PBEsol predicts that YNi2P2 (I4/mmm, No. 139) has a phonon-limited resistivity at 300 K along the best direction of 12.32 μΩ cm, a ratio of the highest to the lowest resistivity by direction of 1.52, a phonon-limited resistivity at 77 K by Ziman's formula of 1.94 μΩ cm, a rise of the phonon-limited resistivity with temperature at 300 K of 0.39 % per K, a Drude lifetime of the electrons at 300 K of 17.2 fs and a plasma energy in PBEsol of 4.22 eV.